Simulation summary

[r²SCAN] BaMg9Ga3 (C2/m): number of electrons outside the atoms per formula unit = 0.89
[r²SCAN] Y15Si9C (P63mc): number of electrons outside the atoms per formula unit = 0.38